## CsLa2CuSe4 (Cmcm)
r2SCAN+rVV10 results
phonon cutoff frequency: 219 1/cm
highest zone-centre LO frequency: 219 1/cm
centroid of the phonon DOS: 114 1/cm
Debye characteristic temperature from the first moment of the phonon spectrum: 219 K
widest gap in the phonon density of states: 0 1/cm
zero-point energy: 21.2 meV atom⁻¹

## IrAg$_{2}$F$_{8}$ (C2/m, #12)
r2SCAN+rVV10 results
remark: has imaginary modes; may be too low, without LO-TO splitting
phonon cutoff frequency: 631 1/cm

## ScLiP$_{2}$O$_{7}$ (P2$_{1}$, #4)
r2SCAN results
phonon cutoff frequency: 1260 1/cm
highest zone-centre LO frequency: 1258 1/cm
centroid of the phonon DOS: 507 1/cm
Debye characteristic temperature from the first moment of the phonon spectrum: 973 K
widest gap in the phonon density of states: 152 1/cm
zero-point energy: 94.4 meV atom⁻¹

## RuAlBa$_{2}$O$_{6}$ (Fm$\bar{3}$m, #225)
r2SCAN results
phonon cutoff frequency: 727 1/cm
centroid of the phonon DOS: 326 1/cm
Debye characteristic temperature from the first moment of the phonon spectrum: 625 K
widest gap in the phonon density of states: 50 1/cm
zero-point energy: 60.6 meV atom⁻¹
isochoric specific heat capacity (298 K): 0.400 J/g·K

## Na$_{2}$Se$_{2}$ (P6$_{3}$/mmc, #194)
r2SCAN+rVV10 results
phonon cutoff frequency: 252 1/cm
centroid of the phonon DOS: 134 1/cm
Debye characteristic temperature from the first moment of the phonon spectrum: 256 K
widest gap in the phonon density of states: 23 1/cm
zero-point energy: 24.9 meV atom⁻¹
isochoric specific heat capacity (298 K): 0.470 J/g·K

## rhombohedral LaGaO3 (R-3c)
r2SCAN results
phonon cutoff frequency: 719 1/cm
centroid of the phonon DOS: 313 1/cm
Debye characteristic temperature from the first moment of the phonon spectrum: 600 K
widest gap in the phonon density of states: 31 1/cm
zero-point energy: 58.2 meV atom⁻¹
isochoric specific heat capacity (298 K): 0.392 J/g·K

## Ti$_{6}$Ge$_{5}$ (Ibam, #72)
r2SCAN results
phonon cutoff frequency: 379 1/cm
centroid of the phonon DOS: 204 1/cm
Debye characteristic temperature from the first moment of the phonon spectrum: 391 K
widest gap in the phonon density of states: 0 1/cm
zero-point energy: 37.9 meV atom⁻¹
isochoric specific heat capacity (298 K): 0.386 J/g·K

## melilite-type Be$_{2}$Nd$_{2}$SiO$_{7}$
r2SCAN results
phonon cutoff frequency: 1078 1/cm
highest zone-centre LO frequency: 1075 1/cm
centroid of the phonon DOS: 465 1/cm
Debye characteristic temperature from the first moment of the phonon spectrum: 892 K
widest gap in the phonon density of states: 65 1/cm
zero-point energy: 86.5 meV atom⁻¹